DFT results

## CrMn4Co10Ge5 (space group R-3m)
r2SCAN meta-GGA results
partial DOS of Cr 3d states at EF per eV and Cr atom: 0.77
partial DOS of Mn 3d states at EF per eV and Mn atom: 0.32
partial DOS of Co 3d states at EF per eV and Co atom: 0.27
partial DOS of Ge 4s states at EF per eV and Ge atom: 0.024
partial DOS of Ge 4p states at EF per eV and Ge atom: 0.14

## Sr2YPd4Ga3 (space group P-4m2)
r2SCAN meta-GGA results
partial DOS of Sr 4d states at EF per eV and Sr atom: 0.50
partial DOS of Y 4d states at EF per eV and Y atom: 0.96
partial DOS of Pd 4d states at EF per eV and Pd atom: 0.25
partial DOS of Ga 4s states at EF per eV and Ga atom: 0.042
partial DOS of Ga 4p states at EF per eV and Ga atom: 0.68

## Ca3Ag2In (space group Cmmm)
r2SCAN meta-GGA results
partial DOS of Ca 3d states at EF per eV and Ca atom: 0.44
partial DOS of Ag 4d states at EF per eV and Ag atom: 0.026
partial DOS of In 5s states at EF per eV and In atom: 0.036
partial DOS of In 5p states at EF per eV and In atom: 0.65

## Pd7PtAg4 (space group P-1)
r2SCAN meta-GGA results
partial DOS of Pd 4d states at EF per eV and Pd atom: 1.16
partial DOS of Pt 5d states at EF per eV and Pt atom: 1.87
partial DOS of Ag 4d states at EF per eV and Ag atom: 0.089

## Ca4LaY3Se8 (space group R-3m)
r²SCAN+rVV10 results
partial DOS of Ca 3d states at EF per eV and Ca atom: 0.28
partial DOS of La 5d states at EF per eV and La atom: 1.00
partial DOS of La 4f states at EF per eV and La atom: 0.17
partial DOS of Y 4d states at EF per eV and Y atom: 1.05
partial DOS of Se 4p states at EF per eV and Se atom: 0.066

## BaNi2Si2 (space group Cmcm)
r2SCAN meta-GGA results
partial DOS of Ba 5d states at EF per eV and Ba atom: 0.23
partial DOS of Ni 3d states at EF per eV and Ni atom: 0.35
partial DOS of Si 3p states at EF per eV and Si atom: 0.24

## BaSr6Mg (space group Amm2)
r2SCAN meta-GGA results
partial DOS of Ba 5d states at EF per eV and Ba atom: 0.91
partial DOS of Sr 4d states at EF per eV and Sr atom: 0.62

## MnNi3Al4 (space group P4/mmm)
r2SCAN meta-GGA results
partial DOS of Mn 3d states at EF per eV and Mn atom: 0.75
partial DOS of Ni 3d states at EF per eV and Ni atom: 0.45
partial DOS of Al 3p states at EF per eV and Al atom: 0.23